DFT results

| Formula | Symmetry | Functional | Result |
|---|---|---|---|
| wurtzite ZnS | - | SevenNet-0 (machine-learned potential) | unit cell volume 81.06 Å³; number of atoms in the cell 4 |
| AlOCl | Pmmn | optB88-vdW | volume of the conventional unit cell (Z = 2) 90.06 Å³ |